Tl3VSe4 (I-43m, cubic) / vdW-DF2 / conventional cell volume (Z = 2) 540.6 Å³
CsCl-type CsBr (Pm-3m, cubic) / DFT-r2SCAN / cell volume V 80.84 Å³ / number of formula units Z 1 / volume per atom 40.42 Å³
HfSi3CGe3 (Pmm2, orthorhombic) / DFT-PBEsol / volume of the conventional unit cell 154.3 Å³ / number of atoms in the cell 8
Gd3N2S (P-3m1) / DFT-r2SCAN / cell volume (Z = 1) 104.3 Å³
Ti4RuAlC2 (P-6m2, hexagonal) / PET-OMat-S (machine-learned potential) / volume of the unit cell (Z = 1) 106.9 Å³
Y2Ag3GeTe6 (C2/m, monoclinic) / r²SCAN+rVV10 / unit-cell volume 665.5 Å³ / number of atoms in the cell 24 / volume per atom 27.73 Å³
HfZr5O6 (P-6, hexagonal) / PET-OMat-S (machine-learned potential) / volume of the unit cell 153.9 Å³ / number of atoms in the cell 12
BaGeTeO6 (P-6c2, hexagonal) / SevenNet-l3i5 (machine-learned potential) / cell volume V (18 atoms) 274.2 Å³
HfZr2SnO8 (Pmm2, orthorhombic) / MACE-MPA-0 (machine-learned potential) / volume of the unit cell 139.6 Å³ / number of atoms in the cell 12
TlAlZr2O6 (Amm2, orthorhombic) / DFT-PBEsol / conventional cell volume 355.2 Å³ / number of formula units Z 2
Li4CuAuSb2 (P-4m2, tetragonal) / DFT-r2SCAN / unit cell volume 132.7 Å³ / number of atoms in the cell 8
Cs3LaBi2O6 (P-3m1, trigonal) / r²SCAN+rVV10 / conventional cell volume 281.8 Å³ / number of atoms in the cell 12
YInN2 (P4/mmm) / DFT-PBEsol / unit-cell volume (4 atoms) 54.96 Å³
Ir8Si (I4/mmm) / DFT-r2SCAN / unit cell volume 252.8 Å³ / number of formula units Z 2
HfNiGeSi (Pmn2_1, orthorhombic) / DFT-PBEsol / unit cell volume 117.2 Å³ / number of atoms in the cell 8
La2FeCoGe4 (Pm, monoclinic) / MACE-MPA-0 (machine-learned potential) / unit cell volume 157.8 Å³ / number of formula units Z 1 / volume per atom 19.72 Å³